Simulation summary

Q: What does r2SCAN give for ThMnSiO (space group P4/nmm, #129)?
A: The ε_misfit on Fe(001) (best match with symmetry retained) is 1.3 %, the minimal coincident interface area (MCIA) with Fe(001) at 2% tolerance is 16 Å², the ε_misfit for the best simple lattice match to Fe(001) without symmetry breaking is 1.3 % and the lattice mismatch strain with Fe(001) at the best simple match is 1.3 %.